G₀W₀@r²SCAN (with r²SCAN's spin-orbit coupling added) predicts that Ga2SnTe [I-42d] has a calculated G0W0+SOC direct band gap of 0.48 eV and a calculated G₀W₀+SOC gap difference E<sub>g</sub>(direct) − E<sub>g</sub>(fundamental) of 0.00 eV.